1. SrSiH$_{6}$ (space group R$\bar{3}$m, rhombohedral): r²SCAN distance to the next valence band 0.00 eV
2. Er$_{2}$Cs$_{3}$Br$_{9}$ (space group R$\bar{3}$c, rhombohedral): r²SCAN+rVV10 distance to the next valence band 0.06 eV
3. Sr$_{5}$As$_{3}$O$_{12}$Cl (space group P6$_{3}$/m, hexagonal): r²SCAN distance to the next valence band 0.00 eV
4. LaSrLiF$_{6}$ (space group P3, trigonal): r²SCAN distance to the next valence band 0.02 eV